Calculations on KBi2 (Fd-3m) with PBEsol yield a bulk modulus B of 35 GPa.
Calculations on V on Hf's site in amorphous HfAl2O5 with HSE06 (remark: this method failed its lab check; a learned potential made the glass) yield a std. dev. of the +1/0 charge transition level (above VBM, over sites) of 0.37 eV, a std. dev. of the 0/-1 charge transition level (above VBM, over sites) of 0.42 eV and a std. dev. of the -1/-2 charge transition level (above VBM, over sites) of 0.16 eV.
With r²SCAN, we obtain for Ti2RuCu (P4/mmm) a n(Ti 3d) per atom summed over filled states of 2.9, an occupied Ti 3d band centre relative to EF of -2.21 eV, a n(Ru 4d) per atom summed over filled states of 7.4, an occupied Ru 4d band centre relative to EF of -2.97 eV, a n(Cu 3d) per atom summed over filled states of 9.6 and an occupied Cu 3d band centre relative to EF of -3.61 eV.
With SCAN, we obtain for Mg2K2Si2O7 (P-31m) (under 4.5 GPa) a mean atomic volume of 10.8 Å³/atom.
Calculations on Ta2MoO6 (C2/m) with r²SCAN yield a distance to the convex hull of 180 meV atom⁻¹, a cohesive energy (E_coh) of 6.86 eV/atom, a theoretical density of 8.72 g/cm³ and a DFT+SOC formation energy of -2.571 eV/atom.
Calculations on Mg3K2GeAs4 (C222) with r2SCAN+rVV10 yield a computed direct band gap of 1.14 eV.
With r2SCAN+U, we obtain for UCuF6 (P-1) a valence-band hole effective mass at an angle of 6° to the reciprocal axis a* of 2.8 m0, a hole effective mass along a direction 4° from [011] of 4.6 m0 and a hole effective mass along a direction 12° from [01−1] of 13 m0.
With r2SCAN with HSE06 band edges, we obtain for F on O's site in NaAu(IO3)4 (P1) (site 1a at 0.85 0.34 0.55) a ZPL energy for hole capture by the 0 charge state of 2.60 eV, a relaxation energy E_rel (hole capture, initial charge 0) of 0.89 eV, a mean phonon energy ħω for hole capture at q = 0 of 64 meV, a classical hole capture barrier (q = 0) of 0.82 eV, an Eem (radiative h⁺ capture, initial charge 0) of 1.71 eV and a free-to-bound emission linewidth at room temperature (hole capture in charge state 0) of 0.61 eV.
Calculations on Sn3GeO5 (P2_1) with HSEsol yield a computed band gap Eg of 2.18 eV.
With r²SCAN, we obtain for YPdP (P63/mmc) an arithmetic mean of the Voigt and Reuss shear moduli of 50.65 GPa, a VRH-averaged elastic modulus E of 133.6 GPa, a single-crystal elastic constant C11 of 228.8 GPa, a single-crystal elastic constant C12 of 117.7 GPa, a single-crystal elastic constant C13 of 76.48 GPa and a single-crystal elastic constant C33 of 149.4 GPa.
Calculations on C12H20N2O2 (C2/c) with HSE06 yield a largest unsigned sphere-projected magnetic moment among oxygen sites of 0.28 μ_B and a largest unsigned sphere-projected magnetic moment among nitrogen sites of 0.23 μ_B.
With r2SCAN+rVV10, we obtain for ErRbTe4 (P4/nbm) a conduction-band effective mass of 0.62 m0.